Calculated properties

Task: estimate the DFT (r2SCAN) result for Sc<sub>4</sub>Si<sub>3</sub>GeO<sub>14</sub> [R-3m, #166].
Answer: unit-cell volume (hexagonal axes) 619.6 Å³, number of formula units Z 3 and volume per atom 9.388 Å³

Q: What does SevenNet-0 (machine-learned potential) give for AgPd<sub>2</sub>Zr [P4/mmm, #123]?
A: The unit-cell volume is 70.73 Å³ and the number of formula units Z is 1.

Q: What does r2SCAN+rVV10 give for La<sub>4</sub>Si<sub>2</sub>PO<sub>8</sub>Cl [P2<sub>1</sub>/m, #11]?
A: The unit-cell volume (Z = 2) is 510.4 Å³.

Q: What does DFT (r2SCAN) give for BeLi<sub>2</sub>GeO<sub>4</sub> [I-4, #82]?
A: The unit-cell volume (Z = 2) is 149.0 Å³.

Q: What does DFT (r2SCAN) give for CrLaLi<sub>3</sub>N<sub>3</sub> [R-3, #148]?
A: The unit-cell volume (hexagonal axes, 48 atoms) is 547.2 Å³.

Q: What does EAM (force field) give for CoNi2Cu3 [P3m1]?
A: The unit-cell volume (6 atoms) is 68.33 Å³ and the volume per atom is 11.39 Å³.

Q: What does PET-OMat-S (machine-learned potential) give for CoCdF<sub>4</sub> [Cmmm, #65]?
A: The unit-cell volume is 168.3 Å³ and the number of formula units Z is 2.

Q: What does DFT (PBEsol) give for Sr2ZnMoO6 [I4/m]?
A: The unit-cell volume (20 atoms) is 246.2 Å³ and the volume per atom is 12.31 Å³.